Computed values

- triclinic C8H17NO8 (P-1, #2): r2SCAN+rVV10 energy separation between the two highest valence bands 0.00 eV
- Fm-3m Au(111) on Pnma GdAlO3(110): r2SCAN+rVV10 d_min (film–substrate) 2.36 Å, interfacial dipole 1.13 eV
- tetragonal La2Pt4AlSn3 (P-4m2, #115): DFT-r2SCAN average partial charge on lanthanum by Bader partitioning 1.64 e, average partial charge on platinum by Bader partitioning -1.61 e, average partial charge on aluminum by Bader partitioning 1.66 e, average partial charge on tin by Bader partitioning 0.50 e
- rhombohedral Sc4IrAu2 (R-3m, #166), Ir-193 Moessbauer spectrometry: DFT-r2SCAN chemical isomer shift of Ir relative to iridium metal 1.61 mm/s